Simulation summary

r²SCAN run on monoclinic Mg5Zn2 in C2/c, #15 finished: unit-cell volume = 566.7 Å³, number of formula units Z = 4, volume per atom = 20.24 Å³
GGA-PBEsol run on tetragonal HfNiSi2 in P4/nmm, #129 finished: volume of the unit cell = 116.0 Å³, number of atoms in the cell = 8, volume per atom = 14.50 Å³
PET-OMAD-S (machine-learned potential) run on GaAl3PSbAs2 in Pm finished: cell volume (8 atoms) = 188.7 Å³
r2SCAN+U run on rhombohedral La4Cu3FeO12 in R-3, #148 finished: unit cell volume (hexagonal axes, 60 atoms) = 700.2 Å³
r²SCAN run on cubic Ti7NbN8 in Fm-3m, #225 finished: cell volume = 617.6 Å³, number of formula units Z = 4, volume per atom = 9.650 Å³
r²SCAN run on Ca6GaSbO2 in Fm-3m finished: cell volume (40 atoms) = 871.2 Å³, volume per atom = 21.78 Å³
BEEF-vdW run on hcp Tb in P63/mmc finished: unit cell volume = 64.64 Å³, number of atoms in the cell = 2, volume per atom = 32.32 Å³
GGA-PBEsol run on HoSH in P-6m2 finished: unit cell volume = 42.72 Å³, number of atoms in the cell = 3
r²SCAN run on tetragonal CaTa2Ru3 in P4/mmm, #123 finished: conventional cell volume = 103.0 Å³, number of formula units Z = 1, volume per atom = 17.16 Å³
vdW-DF3-opt1 run on trigonal PS2 in P-3m1, #164 finished: volume of the conventional unit cell (3 atoms) = 53.31 Å³
PET-OMAD-S (machine-learned potential) run on CuPt-type InAlP2 finished: unit cell volume (hexagonal axes) = 273.9 Å³, number of formula units Z = 3, volume per atom = 22.82 Å³
r²SCAN run on monoclinic Cu5Si2 in C2/m, #12 finished: unit cell volume = 1007 Å³, number of atoms in the cell = 84, volume per atom = 11.99 Å³
SevenNet-l3i5 (machine-learned potential) run on monoclinic Sc5Al2N7 in C2/m, #12 finished: cell volume (Z = 2) = 301.7 Å³
PET-OMAD-S (machine-learned potential) run on cubic nickel sulphide (NiS) in F-43m, #216 finished: volume of the conventional unit cell = 121.3 Å³, number of atoms in the cell = 8
PBEsol+D3(BJ) run on rhombohedral In2Te2S in R-3m, #166 finished: unit-cell volume (hexagonal axes, 15 atoms) = 381.1 Å³
vdW-DF-cx run on rock-salt NbC in Fm-3m finished: unit cell volume = 88.80 Å³, number of formula units Z = 4
r²SCAN run on tetragonal lithium tetrahydridoberyllate (Li2BeH4) in P-42c, #112 finished: unit cell volume = 208.3 Å³, number of atoms in the cell = 14
HISS run on monoclinic BaSrAu4Ag2Zn4 in C2/m, #12 finished: unit cell volume = 524.0 Å³, number of formula units Z = 2
AM05 run on orthorhombic Rh3Cu in Pmmm, #47 finished: volume of the conventional unit cell (4 atoms) = 51.81 Å³, volume per atom = 12.95 Å³
PET-OMat-S (machine-learned potential) run on In2Ga2P3Sb in Cm finished: unit-cell volume (16 atoms) = 414.6 Å³, volume per atom = 25.91 Å³
r²SCAN run on orthorhombic Sr2AuIn5 in Cmcm, #63 finished: conventional cell volume (Z = 4) = 900.5 Å³, volume per atom = 28.14 Å³
GGA-PBEsol run on orthorhombic IrCuO4 in Cmmm, #65 (remark: doubtful) finished: unit cell volume = 122.9 Å³, number of atoms in the cell = 12
r2SCAN+rVV10 run on rhombohedral SnSb2Te4 in R-3m, #166 finished: cell volume (hexagonal axes, 21 atoms) = 685.9 Å³
r²SCAN run on cubic In3N in Pm-3m, #221 finished: unit cell volume = 106.0 Å³, number of atoms in the cell = 4